## LaNiO3 (R-3c)
PBEsol+DMFT results
largest lasting moment of a d shell in the paramagnet: 0.546 μB
largest instantaneous moment of a d shell: 1.343 μB

## ScZrCoZn (No. 99), +4.5% shear strain between [001] and [100]
PBEsol+DMFT results
largest lasting moment of a d shell in the paramagnet: 0.477 μB
largest instantaneous moment of a d shell: 1.501 μB
mass enhancement of the quasiparticles: 1.373

## B19 VPt (Pmma)
PBEsol+DMFT results
largest lasting moment of a d shell in the paramagnet: 0.454 μB
largest instantaneous moment of a d shell: 1.959 μB
mass enhancement of the quasiparticles: 1.461

## Ni4PdAg3 (No. 69)
PBEsol+DMFT results
largest lasting moment of a d shell in the paramagnet: 0.529 μB
largest instantaneous moment of a d shell: 1.017 μB
mass enhancement of the quasiparticles: 3.555

## Zr6CrAs2 (P-62m), at 20 GPa
PBEsol+DMFT results
largest lasting moment of a d shell in the paramagnet: 0.195 μB
largest instantaneous moment of a d shell: 1.938 μB
mass enhancement of the quasiparticles: 1.042

## Mn2Co3Ni5 (No. 123)
PBEsol+DMFT results
largest lasting moment of a d shell in the paramagnet: 2.302 μB
largest instantaneous moment of a d shell: 2.874 μB

## CuBeSe2 (No. 122), +1% uniaxial strain along [110]
PBEsol+DMFT results
largest lasting moment of a d shell in the paramagnet: 0.036 μB
largest instantaneous moment of a d shell: 0.452 μB
mass enhancement of the quasiparticles: 1.018

## Co2AgCu2 (No. 160)
PBEsol+DMFT results
largest lasting moment of a d shell in the paramagnet: 1.289 μB
largest instantaneous moment of a d shell: 1.756 μB

## CrFePt2 (No. 12)
PBEsol+DMFT results
largest lasting moment of a d shell in the paramagnet: 2.145 μB
largest instantaneous moment of a d shell: 2.572 μB

## H-phase Ti2AlN, +0.5% biaxial strain in the (0001) plane
PBEsol+DMFT results
largest lasting moment of a d shell in the paramagnet: 0.093 μB
largest instantaneous moment of a d shell: 1.553 μB
mass enhancement of the quasiparticles: 1.168

## CoAlGe (No. 131)
PBEsol+DMFT results
largest lasting moment of a d shell in the paramagnet: 0.106 μB
largest instantaneous moment of a d shell: 1.308 μB
mass enhancement of the quasiparticles: 1.219

## L12 PtPd3 (No. 221)
PBEsol+DMFT results
largest lasting moment of a d shell in the paramagnet: 0.089 μB
largest instantaneous moment of a d shell: 0.740 μB
mass enhancement of the quasiparticles: 1.117